Simulation summary

Q: What does r2SCAN+rVV10 with HSE06 band edges give for the hydrogen interstitial in K2TeI6 (P21/c) (in the growth that favours it most)?
A: The ΔEf(q = +1) with the Fermi energy at the VBM is 0.51 eV, the ΔEf(q = 0) with the Fermi energy at the VBM is 1.70 eV and the ΔEf(q = -1) with the Fermi energy at the VBM is 3.17 eV.

Task: estimate the r2SCAN+rVV10 with HSE06 band edges result for an yttrium-for-cadmium substitution in CdInPS (R3m) (in the growth that favours it most).
Answer: ΔEf(q = +1) with the Fermi energy at the VBM 0.26 eV and ΔEf(q = 0) with the Fermi energy at the VBM 1.83 eV

Q: What does r2SCAN with HSE06 band edges give for a nitrogen-for-oxygen substitution in La2MgNiO6 (R-3) (in the growth that favours it most)?
A: The ΔEf(q = +2) with the Fermi energy at the VBM is 1.89 eV, the ΔEf(q = +1) with the Fermi energy at the VBM is 3.17 eV, the ΔEf(q = 0) with the Fermi energy at the VBM is 4.45 eV and the ΔEf(q = -1) with the Fermi energy at the VBM is 6.38 eV.

Task: estimate the r2SCAN with HSE06 band edges result for Sr vacancy in Sr(OH)2 (Pnma) (in the growth that favours it most) (remark: further charges may be stable).
Answer: ΔEf(q = +4) with the Fermi energy at the VBM 0.52 eV, ΔEf(q = +3) with the Fermi energy at the VBM 0.11 eV, ΔEf(q = +2) with the Fermi energy at the VBM 0.45 eV, ΔEf(q = +1) with the Fermi energy at the VBM 1.35 eV, ΔEf(q = 0) with the Fermi energy at the VBM 3.32 eV and ΔEf(q = -1) with the Fermi energy at the VBM 5.14 eV

Task: estimate the r2SCAN with HSE06 band edges result for interstitial H in LiTa3O8 (C2/c) (in the growth that favours it most).
Answer: ΔEf(q = +1) with the Fermi energy at the VBM -2.76 eV and ΔEf(q = -1) with the Fermi energy at the VBM 6.73 eV

Q: What does r2SCAN+rVV10 with HSE06 band edges give for a lithium-for-cadmium substitution in ordered CdSnSb0.5P1.5 (C2) (in the growth that favours it most)?
A: The ΔEf(q = 0) with the Fermi energy at the VBM is 1.18 eV and the ΔEf(q = -1) with the Fermi energy at the VBM is 1.21 eV.

Q: What does r2SCAN+rVV10 with HSE06 band edges give for an indium-for-cadmium substitution in ordered Mg0.5Cd0.5GeAs2 (I-4) (in the growth that favours it most)?
A: The ΔEf(q = +1) with the Fermi energy at the VBM is -0.34 eV and the ΔEf(q = 0) with the Fermi energy at the VBM is 0.76 eV.

Task: estimate the r2SCAN with HSE06 band edges result for a missing aluminum atom in WZ AlAs (in the growth that favours it most) (remark: further charges may be stable).
Answer: ΔEf(q = +3) with the Fermi energy at the VBM 2.03 eV, ΔEf(q = +2) with the Fermi energy at the VBM 2.57 eV, ΔEf(q = +1) with the Fermi energy at the VBM 2.92 eV, ΔEf(q = 0) with the Fermi energy at the VBM 3.37 eV, ΔEf(q = -1) with the Fermi energy at the VBM 3.94 eV and ΔEf(q = -2) with the Fermi energy at the VBM 4.87 eV

Task: estimate the r2SCAN with HSE06 band edges result for the mercury self-interstitial in ordered Mg0.75Hg0.25O (Cmmm) (in equilibrium with the phases into which the crystal would decompose) (remark: further charges may be stable).
Answer: ΔEf(q = +2) with the Fermi energy at the VBM 3.67 eV

Task: estimate the r2SCAN with HSE06 band edges result for a terbium-for-strontium substitution in SrMgB2O5 (P21/c) (in the growth that favours it most).
Answer: ΔEf(q = +1) with the Fermi energy at the VBM -3.33 eV, ΔEf(q = 0) with the Fermi energy at the VBM 2.48 eV and ΔEf(q = -1) with the Fermi energy at the VBM 7.51 eV

Q: What does r2SCAN with HSE06 band edges give for the hydrogen interstitial in Sm(SeO3)Cl (Pnma) (in equilibrium with the phases into which the crystal would decompose)?
A: The ΔEf(q = +1) with the Fermi energy at the VBM is -1.60 eV, the ΔEf(q = 0) with the Fermi energy at the VBM is 1.91 eV and the ΔEf(q = -1) with the Fermi energy at the VBM is 5.72 eV.

Q: What does r2SCAN+rVV10 with HSE06 band edges give for a tellurium-for-antimony substitution in chalcostibite CuSbS2 (Pnma) (in the growth that favours it most) (remark: further charges may be stable)?
A: The ΔEf(q = +1) with the Fermi energy at the VBM is 0.84 eV, the ΔEf(q = 0) with the Fermi energy at the VBM is 1.79 eV and the ΔEf(q = -1) with the Fermi energy at the VBM is 2.69 eV.

Task: estimate the r2SCAN+rVV10 with HSE06 band edges result for the molybdenum interstitial in rhombohedral Sb2Te3 (in the growth that favours it most).
Answer: ΔEf(q = +2) with the Fermi energy at the VBM 2.00 eV, ΔEf(q = +1) with the Fermi energy at the VBM 2.34 eV and ΔEf(q = 0) with the Fermi energy at the VBM 2.63 eV

Q: What does r2SCAN+rVV10 with HSE06 band edges give for a magnesium-for-lanthanum substitution in BaLaAuTeSe2 (Cmcm) (in the growth that favours it most)?
A: The ΔEf(q = +1) with the Fermi energy at the VBM is 1.92 eV, the ΔEf(q = 0) with the Fermi energy at the VBM is 1.34 eV and the ΔEf(q = -1) with the Fermi energy at the VBM is 1.37 eV.

Q: What does r2SCAN with HSE06 band edges give for the hydrogen interstitial in BaSrMgSi2O7 (P21) (in the growth that favours it most)?
A: The ΔEf(q = +1) with the Fermi energy at the VBM is -1.94 eV, the ΔEf(q = 0) with the Fermi energy at the VBM is 3.21 eV and the ΔEf(q = -1) with the Fermi energy at the VBM is 6.46 eV.

Q: What does r2SCAN with HSE06 band edges give for an oxygen-for-fluorine substitution in CdPdF6 (R-3) (in the growth that favours it most)?
A: The ΔEf(q = +1) with the Fermi energy at the VBM is 1.10 eV, the ΔEf(q = 0) with the Fermi energy at the VBM is 2.30 eV and the ΔEf(q = -1) with the Fermi energy at the VBM is 5.62 eV.